Crystal, Space group, Method, Minimum distance from Sn to its nearest neighbors [Å], Largest Sn–ligand distance in the first coordination shell [Å]
Sn₄Ge₄SeSTe₆, Pm, HSE06, 2.701, 3.415